Computed values

LDA gives Ag1 Cu3 Zn4 (P4/mmm) an average DOS within approximately ±0.4 eV of the Fermi level of 0.246 states/eV per atom.

r2SCAN+rVV10+SOC gives Hf substituting for Ti in ZrTiCu (P4/nmm) (1 in 8) an average DOS within approximately ±0.4 eV of the Fermi level of 0.712 states/eV per atom.

r2SCAN predicts that Lu3AlO (Pm-3m) has an average DOS within approximately ±0.4 eV of the Fermi level of 0.611 states/eV per atom and a maximum zone-centre phonon frequency ω_max of the modelled cell of 428.5 cm-1.

HSE06 predicts that a P substitutional on N in Ga2 N1 Ta3 (P4132) (25% P-doped) (remark: doubtful: the average over energy may be far from the value at the Fermi level itself, and can even change the other way) has an average DOS within approximately ±0.4 eV of the Fermi level of 0.326 states/eV per atom.

SOGGA11 gives C6Cl2As2S4 (P21/c) an average DOS within approximately ±0.4 eV of the Fermi level of 0.097 states/eV per atom.

HSE03 gives Au1 O2 Sr1 (R-3m) (remark: doubtful: the cell isn't fully relaxed) an average DOS within approximately ±0.4 eV of the Fermi level of 0.935 states/eV per atom.

N12 gives a neutral Zn monovacancy (next to 6 Hf, 1 In and 4 Zn) in Hf2 In1 Zn3 (Fmmm) (36-atom supercell) an average DOS within approximately ±0.4 eV of the Fermi level of 0.541 states/eV per atom.

r2SCAN predicts that Fe8 Ga1 N4 (I4/m) has an average DOS within approximately ±0.4 eV of the Fermi level of 0.702 states/eV per atom, a spin polarisation in the vicinity of the Fermi level of -28.82 % and a maximum spin magnetic moment on a single atom of 2.624 Bohr magnetons.

r2SCAN+SOC gives a Ga substitutional on Ge in Ge1 La5 Rh2 (Fmmm) (1 of 4 replaced) an average DOS within approximately ±0.4 eV of the Fermi level of 0.876 states/eV per atom.

PBEsol gives ordered CaMg1.5Zn0.5 (R-3m) an average DOS within approximately ±0.4 eV of the Fermi level of 0.656 states/eV per atom.

HSE12s gives a Cu substitutional on Pd in Au1 Ga2 Pd1 Sr1 (Cmme) (1 of 6 replaced) an average DOS within approximately ±0.4 eV of the Fermi level of 0.398 states/eV per atom.

r2SCAN+rVV10 gives W substituting for V in Ta6VRu (I4/mmm) (1 in 4) an average DOS within approximately ±0.4 eV of the Fermi level of 0.859 states/eV per atom.

TASK gives ordered Ta1.5Nb0.5Au3 (Amm2) an average DOS within approximately ±0.4 eV of the Fermi level of 0.569 states/eV per atom.

rVV10 gives a neutral Hf antisite on the Zr site (site 2 of 4) in Hf1 Se7 Te3 Zr4 (P3m1) (45-atom supercell) an average DOS within approximately ±0.4 eV of the Fermi level of 0.257 states/eV per atom.

TM predicts that a Hf substitutional on Sc (next to 2 As, 3 P and 1 Sb) in As2 P3 Sb1 Sc6 (P-1) (1 of 18 replaced) has an average DOS within approximately ±0.4 eV of the Fermi level of 0.178 states/eV per atom.

r2SCAN predicts that Au4 Bi1 In2 Sb2 Sn3 (I-42m) has an average DOS within approximately ±0.4 eV of the Fermi level of 0.408 states/eV per atom, a maximum zone-centre phonon frequency ω_max of the modelled cell of 140.1 cm-1 and a mixing energy relative to Au2InSn2Sb and Au2InBi2Sb in the P-4m2 structure of -2.713 meV/atom.

PBEsol predicts that Sc6O3N2 (C2/m) has an average DOS within approximately ±0.4 eV of the Fermi level of 0.350 states/eV per atom.

PBEsol gives In7NSb6 (R3m) an average DOS within approximately ±0.4 eV of the Fermi level of 0.155 states/eV per atom.

optB88-vdW gives Nb3 Si2 (P4/mbm) (remark: doubtful: the average over energy may be far from the value at the Fermi level itself, and can even change the other way) an average DOS within approximately ±0.4 eV of the Fermi level of 0.596 states/eV per atom.

LDA gives arsenic (As) (Imma) an average DOS within approximately ±0.4 eV of the Fermi level of 0.134 states/eV per atom.

HSE06 predicts that a neutral Al antisite on the Co site in Ag1 Al3 Co2 (P4/mmm) (24-atom supercell) has an average DOS within approximately ±0.4 eV of the Fermi level of 0.197 states/eV per atom, a spin polarisation in the vicinity of the Fermi level of -2.35 %, a net spin magnetic moment per cell of 5.27 Bohr magnetons and a maximum spin magnetic moment on a single atom of 1.061 Bohr magnetons.

vdW-DF3-opt1 predicts that Al5 Cu1 Pt1 Sr1 (Imm2) has an average DOS within approximately ±0.4 eV of the Fermi level of 0.284 states/eV per atom.

r2SCAN+D3(BJ)-ATM gives an In substitutional on Sn (site 1 of 2) in Se8 Sn3 Zr1 (P2/m) (1 of 9 replaced) an average DOS within approximately ±0.4 eV of the Fermi level of 0.410 states/eV per atom.

GAM predicts that Al8 Ni1 Ta2 Ti1 (Fmmm) (ordered, space group Fmmm, 80% unlike pairs) has an average DOS within approximately ±0.4 eV of the Fermi level of 0.504 states/eV per atom.

r2SCAN predicts that V2RuIrRh8 (C2/m) (+1.2% shear strain between [100] and [010]) has an average DOS within approximately ±0.4 eV of the Fermi level of 0.886 states/eV per atom, a strain energy of 1.282 meV/atom and a σ_shear of 2.566 GPa.

LDA gives zinc diselenide (ZnSe2) (Fm-3m) an average DOS within approximately ±0.4 eV of the Fermi level of 0.574 states/eV per atom.

MS2 predicts that Ta4V6PbSi (P-3m1) has an average DOS within approximately ±0.4 eV of the Fermi level of 1.053 states/eV per atom.

HSE06 gives a neutral O interstitial in Rh2CuAgAl8 (P-1) (24-atom cell) an average DOS within approximately ±0.4 eV of the Fermi level of 0.208 states/eV per atom.

HSE12s gives Co6 Ir1 Ni5 (Cmmm) (remark: doubtful: the cells may be in different spin or electronic states, so their differences needn't come from the stated change) an average DOS within approximately ±0.4 eV of the Fermi level of 0.347 states/eV per atom, a spin polarisation in the vicinity of the Fermi level of -42.91 % and a maximum spin magnetic moment on a single atom of 2.372 Bohr magnetons.

PBEsol gives Cu substituting for Co in CoSn2 (I4/mcm) (1 in 8) an average DOS within approximately ±0.4 eV of the Fermi level of 0.521 states/eV per atom.

HSEsol predicts that a neutral Ni antisite on the Cu site (4-fold site) in As4 Cu3 Ni1 Sr2 (P-4m2) (30-atom supercell) has an average DOS within approximately ±0.4 eV of the Fermi level of 0.336 states/eV per atom.

r2SCAN predicts that a vanadium substitutional on Nb in Au2 Nb1 (P6/mmm) (1 of 9 replaced) has an average DOS within approximately ±0.4 eV of the Fermi level of 0.401 states/eV per atom, a spin polarisation in the vicinity of the Fermi level of 16.40 % and a maximum spin magnetic moment on a single atom of 2.288 Bohr magnetons.